DFT results

crystal, space group, theory, γ [mJ/(mol K²)], observed
osbornite (titanium(III) nitride), -, PBEsol with the coupling to phonons, 3.14, Sommerfeld coefficient = 2.5 mJ/(mol K²) (low-temperature specific heat)
tetragonal dimolybdenum boride, I4/m, PBEsol with the coupling to phonons, 9.42, Mo2B (I4/mcm): Sommerfeld coefficient = 8.52 mJ/(mol K²)